First-principles data

formula, space group, system, method, remark, result
orthorhombic GaTi2V2Se8, Imm2, -, r2SCAN, -, "band centre from the valence band top (filled shells, V 3d) -1.67 eV; electrons per atom (filled shells, Se 4p) 4.5; band centre from the valence band top (filled shells, Se 4p) -3.02 eV"
monoclinic CaInF5, C2/c, electron transport, r²SCAN + spin-orbit coupling, -, Seebeck coefficient at 900 K (doping 1e+18 per cm³) -581 μV/K; Seebeck coefficient at 900 K (doping 1e+19 per cm³) -384 μV/K; Seebeck coefficient at 900 K (doping 1e+20 per cm³) -196 μV/K; Seebeck coefficient at 900 K (doping 1e+21 per cm³) -61 μV/K
orthorhombic La6Ge2Si, Immm, -, r2SCAN, -, states at the Fermi level per eV per atom of its element (La 5d) 0.87; states at the Fermi level per eV per atom of its element (La 4f) 0.081; states at the Fermi level per eV per atom of its element (Ge 4s) 0.008; states at the Fermi level per eV per atom of its element (Ge 4p) 0.13; states at the Fermi level per eV per atom of its element (Si 3p) 0.15
Ti3Cr2Ge3, P63/mcm, -, r2SCAN, -, energy of formation -0.5 eV/atom
cubic BiTlF6, Fm-3m, -, PBEsol, -, mean electron mass 0.40 m_e
monoclinic Ba2GeP2 (11-1) surface, P21/c, -, r2SCAN, -, surface energy 0.5 J/m2
Ba2PmSbO6, Fm-3m, -, r²SCAN shifted to the HSE06 gap, -, onset of direct absorption at 10 per μm 6.64 eV; direct absorption at 589 nm 0.00 per μm; efficiency of an ideal solar cell 0.5 μm thick by direct absorption 0.0 %
monoclinic Ta3Nb4Au2, C2/m, -, r2SCAN, -, mean Bader basin volume (Ta) 17.2 Å³; mean Bader basin volume (Nb) 16.1 Å³; mean Bader basin volume (Au) 22.1 Å³
orthorhombic AgCuS, Cmcm, -, r2SCAN, -, electron mass (along c) 0.55 m_e; electron mass (along b) 0.56 m_e; electron mass (along a) 1.1 m_e
RbZn4(BO3)3, P2/c, "Ba on Rb's site, in the growth that favours it most", r²SCAN with HSE06 band edges, -, formation energy with Fermi level at valence band top (charge +1) -2.98 eV; formation energy with Fermi level at valence band top (charge -1) 5.56 eV
non-crystalline Al0.4286N0.1429O0.4286, -, titanium substituting for aluminum (Ti_Al), HSE06, this method missed its lab check in oxides; a learned potential made the glass, standard deviation over sites of the vertical level above valence band (charge +1 to 0) 0.46 eV; standard deviation over sites of the vertical level above valence band (charge 0 to +1) 0.57 eV; standard deviation over sites of the vertical level above valence band (charge -1 to 0) 0.37 eV
cubic WAl, Fd-3m, -, HSE06, -, computed band gap 0.0 eV